Simulation summary

Calculations on frolovite (Ca[B(OH)4]2) with r2SCAN+rVV10 yield a principal EFG component Vzz at the Ca site of 0.47 ×10²¹ V/m², a Ca quadrupolar asymmetry parameter ηQ of 0.79, a magnitude of e²qQ/h at the Ca site of 0.466 MHz and a highest Ca NQR frequency of 0.093 MHz.
With r2SCAN meta-GGA, we obtain for Ba2LaAg6 in P6/mmm a principal EFG component Vzz at the Ba site of 4.63 ×10²¹ V/m², a Ba quadrupolar asymmetry parameter ηQ of 0.00, a magnitude of e²qQ/h at the Ba site of 26.4 MHz, a highest Ba NQR frequency of 13.2 MHz, a principal EFG component Vzz at the La site of -3.36 ×10²¹ V/m² and a La quadrupolar asymmetry parameter ηQ of 0.00.
With r2SCAN meta-GGA, we obtain for Ni3InSn5 in C2/m a principal EFG component Vzz at the In site of -23.4 ×10²¹ V/m², an In quadrupolar asymmetry parameter ηQ of 0.91, a magnitude of e²qQ/h at the In site of 437 MHz and a highest In NQR frequency of 67.6 MHz.
With r2SCAN meta-GGA, we obtain for TlGeBrF6 in P1 a principal EFG component Vzz at the Br site of -52.9 ×10²¹ V/m², a Br quadrupolar asymmetry parameter ηQ of 0.92, a magnitude of e²qQ/h at the Br site of 395 MHz and a highest Br NQR frequency of 223 MHz.